{"formula": "Bi3FeMo2O12", "sg": "C2/c", "xc": "B3LYP", "enthalpy of formation [eV atom⁻¹]": -1.76}
{"formula": "tetragonal Cu3VZr2", "sg": "#123", "xc": "PET-OMat-S (machine-learned potential)", "enthalpy of formation [eV atom⁻¹]": 0.03}
{"formula": "wurtzite-stannite CZSiS", "xc": "GGA-PBE", "enthalpy of formation [eV atom⁻¹]": -0.56}
{"formula": "orthorhombic Hf2ScSb", "sg": "#63", "xc": "r²SCAN", "enthalpy of formation [eV atom⁻¹]": -0.60}
{"formula": "MnNb2O6", "sg": "C2/m", "xc": "MS2", "remark": "doubtful: it includes the strain energy of another functional's geometry", "enthalpy of formation [eV atom⁻¹]": -2.47}
{"formula": "trigonal LaCaNaF6", "sg": "#143", "xc": "GGA-PBEsol", "enthalpy of formation [eV atom⁻¹]": -3.78}
{"formula": "tetragonal Hf5Se4", "sg": "#87", "xc": "vdW-DF2", "enthalpy of formation [eV atom⁻¹]": -0.77}
{"formula": "cubic InCu6O8", "sg": "#225", "xc": "r²SCAN", "enthalpy of formation [eV atom⁻¹]": -0.91}
{"formula": "triclinic MoNi7O16", "sg": "#2", "xc": "r2SCAN+U+rVV10", "enthalpy of formation [eV atom⁻¹]": -0.80}
{"formula": "tetragonal Pd2HfSr", "sg": "#123", "xc": "rVV10", "enthalpy of formation [eV atom⁻¹]": -0.63}
{"formula": "orthorhombic Al2Ag10La", "sg": "#69", "xc": "r²SCAN", "enthalpy of formation [eV atom⁻¹]": -0.13}
{"formula": "orthorhombic Cr2KF7", "sg": "#65", "xc": "r²SCAN", "remark": "not the ground state", "enthalpy of formation [eV atom⁻¹]": -3.00}
{"formula": "trigonal HfUPbO6", "sg": "#163", "xc": "r²SCAN", "enthalpy of formation [eV atom⁻¹]": -2.97}
{"formula": "CsAlSiO4", "sg": "Pna21", "xc": "r²SCAN", "enthalpy of formation [eV atom⁻¹]": -3.04}
{"formula": "orthorhombic Cu3Na3SeS2", "sg": "#59", "xc": "r2SCAN+rVV10", "enthalpy of formation [eV atom⁻¹]": -0.74}
{"formula": "orthorhombic BeB2O4", "sg": "#33", "xc": "r²SCAN", "enthalpy of formation [eV atom⁻¹]": -2.67}
{"formula": "orthorhombic EuLiPSe4", "sg": "#40", "xc": "r2SCAN+rVV10", "enthalpy of formation [eV atom⁻¹]": -1.05}
{"formula": "rhombohedral Al2Nb5C2N", "sg": "#166", "xc": "GGA-PBEsol", "enthalpy of formation [eV atom⁻¹]": -0.72}
{"formula": "monoclinic CdTlLiO3", "sg": "#11", "xc": "r²SCAN", "enthalpy of formation [eV atom⁻¹]": -1.22}
{"formula": "orthorhombic SrSbF5", "sg": "#57", "xc": "r²SCAN", "enthalpy of formation [eV atom⁻¹]": -3.27}
{"formula": "tetragonal ZnPrCa2", "sg": "#139", "xc": "r2SCAN+rVV10", "enthalpy of formation [eV atom⁻¹]": -0.15}
{"formula": "orthorhombic Al2ScN3", "sg": "#44", "xc": "RPA@r2SCAN", "enthalpy of formation [eV atom⁻¹]": -1.55}
{"formula": "Rb2TlRhCl6", "sg": "Fm-3m", "xc": "r2SCAN+rVV10", "enthalpy of formation [eV atom⁻¹]": -1.55}
{"formula": "tetragonal ordered Hg0.75Cd0.25Au2O4", "sg": "#81", "xc": "r2SCAN+rVV10", "enthalpy of formation [eV atom⁻¹]": -0.41}